Calculated properties

Compound & Symmetry & Functional & Spectral position of the reflectivity minimum [nm] & Reflectivity at the dip wavelength [%] \\
\hline
Ir₂MoTa & P4/mmm, tetragonal & r²SCAN & 700 & 51 \\